Calculated properties

r²SCAN run on Sr2RhZrO6 [P-1] finished: free-carrier plasma frequency = 1.85 eV, Fermi-surface rms average of v_F = 2.13 ×10⁵ m/s, resistivity–mean free path product (ρλ) = 32.1 ×10⁻¹⁶ Ω m², lowest plasma frequency ω_p = 1.81 eV, largest principal plasma frequency = 1.89 eV, ρ × λ (best axis) = 31.1 ×10⁻¹⁶ Ω m²
r2SCAN+rVV10 with independent particles and HSE06's gap run on sulvanite-type Cu3NbTe4, gap: HSE06, wavelength: 589, thickness: 500 finished: polarization anisotropy of the absorption onset = 0.00 eV, α(589 nm) = 1.37 per μm, maximum theoretical power conversion efficiency (PCE) of a solar absorber layer 500 nm thick = 14.3 %, high-frequency dielectric constant ε_∞ in the independent-particle approximation = 9.92
r2SCAN with HSE06 band edges run on CuGaSeS [I212121, No. 24], Mg replacing Ga (Mg_{Ga}), in the growth limit that most favours this defect finished: formation energy at the VBM for charge state 0 = 0.97 eV, formation energy at the VBM for charge state -1 = 1.03 eV
r2SCAN with HSE06 band edges run on Na2BeB2O5 [C2/c, No. 15], B monovacancy (V_{B}) finished: ZPL energy for electron capture by the 0 charge state = 3.58 eV, reorganization energy for electron capture by the q = 0 defect = 2.56 eV, ⟨ħω⟩ (e⁻ capture, initial q = 0) = 68 meV, classical electron capture barrier for charge state 0 = 0.10 eV
dielectric-dependent PBE0 run on GaN covered by a-Hf0.7Pr0.3O1.35N0.34 (remark: a learned potential made the glass; 4f levels left out) finished: computed insulator bandgap E_g = 4.380 eV
r²SCAN run on CoPd3Ni4 [P4/mmm, No. 123] finished: total magnetic moment per atom = 0.77 μ_B/atom
r²SCAN run on CeMnH4 [Cmcm, No. 63] finished: E_form = -0.39 eV atom⁻¹
r2SCAN+rVV10 run on amorphous Ge40As25S35 (remark: a learned potential made the glass) finished: harmonic specific heat at 100 K = 0.248 kJ/(kg K), harmonic specific heat at 150 K = 0.317 kJ/(kg K), harmonic specific heat at 200 K = 0.354 kJ/(kg K), harmonic specific heat at 250 K = 0.376 kJ/(kg K), harmonic specific heat at 300 K = 0.389 kJ/(kg K), harmonic specific heat at 400 K = 0.403 kJ/(kg K)
r²SCAN run on InF3 (indium(III) fluoride) [R-3c, No. 167], (0001) biaxial strain, ε = -2% finished: mean nearest-neighbor separation = 2.082 Å, min. F–1NN distance = 2.082 Å, maximum first-shell bond length around fluorine = 2.082 Å, strain along the (0001) plane normal = 1.419 %
r2SCAN + SOC run on KCu2TaS4 [Ama2, No. 40] finished: valence-band spin splitting = 0.00 meV, spin-orbit-induced spin splitting in the conduction band = 18 meV, spin-splitting coefficient α_CB = 0.26 eV Å
r²SCAN run on LaCo3Si2 [Imma, No. 74] finished: free-carrier plasma frequency = 2.50 eV, Fermi-surface rms average of v_F = 3.88 ×10⁵ m/s, resistivity–mean free path product (ρλ) = 32.3 ×10⁻¹⁶ Ω m², lowest plasma frequency ω_p = 2.10 eV, largest principal plasma frequency = 3.04 eV, ρ × λ (best axis) = 22.6 ×10⁻¹⁶ Ω m²
Boltzmann equation in r2SCAN+rVV10, with Te's mass set to 65 run on Zn4TeS3 [R3m, No. 160], temperature: 300, grain: 20, mass of: Te, mass: 65.0 finished: coherence fraction κ_C/(κ_P + κ_C) at 300 K from r2SCAN BTE calculations with one element's mass modified = 2.00 %, four-phonon contribution to the total scattering rate of heat-carrying phonons at 300 K with one element's mass modified (BTE, r2SCAN) = 17.0 %, Λ_50 at 300 K (phonon BTE, r2SCAN, mass of one element changed) = 203.9 nm, r2SCAN phonon thermal conductivity in the a direction at 300 K from Boltzmann transport theory with one element's mass artificially altered = 15.08 W/(m·K), b-direction κ_ph at 300 K from the Peierls–Boltzmann equation at the r²SCAN level, with one element assigned a different atomic mass = 15.08 W/(m·K), lattice thermal conductivity along the c axis at 300 K (BTE, r2SCAN, one element's mass modified) = 13.06 W/(m·K)